DFT results

* LiPaSnSe4 (space group Imma): r2SCAN+rVV10 volume of the unit cell (28 atoms) 808.6 Å³
* MoO3 (space group P6/mmm): TM volume of the unit cell 43.07 Å³, number of formula units Z 1
* InAl3P4 (space group Amm2): PET-OMat-S (machine-learned potential) volume of the unit cell (16 atoms) 354.2 Å³
* GaCdPdBa (space group R3m): PET-MAD-S 1.6 (machine-learned potential) volume of the unit cell (hexagonal axes, 12 atoms) 316.8 Å³
* Au2Ag5 (space group C2/m): HSEsol+SOC volume of the unit cell (Z = 2) 234.6 Å³, volume per atom 16.76 Å³
* Ti7Pb (space group I4/mmm): PET-MAD-S 1.6 (machine-learned potential) volume of the unit cell 290.5 Å³, number of formula units Z 2, volume per atom 18.16 Å³
* MgZn3S2Te2 (space group C2): PBEsol volume of the unit cell (16 atoms) 386.8 Å³
* CuMn2Sb2 (space group P-6m2): r2SCAN+rVV10 volume of the unit cell (Z = 1) 95.45 Å³
* CoLiAs (space group P4/nmm): r2SCAN+rVV10 volume of the unit cell (Z = 2) 82.92 Å³
* HfTi2MoN4 (space group P-3m1): PBEsol volume of the unit cell 81.49 Å³, number of formula units Z 1
* WNbS2Se2 (space group P3m1): PBE+D3(BJ) volume of the unit cell (6 atoms) 115.1 Å³
* B2 RhAl (space group Pm-3m): r2SCAN volume of the unit cell (Z = 1) 26.38 Å³
* La2Y2Si3 (space group P-6m2): LDA volume of the unit cell (Z = 1) 208.8 Å³
* GaAlAsP (space group Pmm2): r2SCAN volume of the unit cell 172.5 Å³, number of formula units Z 2
* AlGaBAs2P (space group C2): PET-OMAD-S (machine-learned potential) volume of the unit cell (Z = 4) 445.8 Å³, volume per atom 18.58 Å³
* ZrNiGe2 (space group P4/nmm): MACE-MPA-0 (machine-learned potential) volume of the unit cell (Z = 2) 131.1 Å³
* zabuyelite (Li2CO3) (space group C2/c): r2SCAN volume of the unit cell (24 atoms) 231.1 Å³, volume per atom 9.630 Å³
* Sr2VN3 (space group C2/c): r2SCAN+rVV10 volume of the unit cell 760.8 Å³, number of atoms in the cell 48, volume per atom 15.85 Å³
* Au5Cr3 (space group Cmmm): r2SCAN (remark: not the ground state) volume of the unit cell (16 atoms) 273.7 Å³, volume per atom 17.11 Å³
* ZnY3N (space group Pm-3m): LDA volume of the unit cell 101.7 Å³, number of formula units Z 1, volume per atom 20.34 Å³
* BiBeBa2N (space group Cmcm): r2SCAN+rVV10 volume of the unit cell (20 atoms) 635.4 Å³, volume per atom 31.77 Å³
* PbTh7 (space group Fm-3m): r2SCAN volume of the unit cell (Z = 4) 998.4 Å³
* GaScO3 (space group R32): revPBE volume of the unit cell (hexagonal axes) 339.1 Å³, number of atoms in the cell 30
* Zn3MgSe4 (space group P-43m): PBE volume of the unit cell 195.3 Å³, number of formula units Z 1, volume per atom 24.41 Å³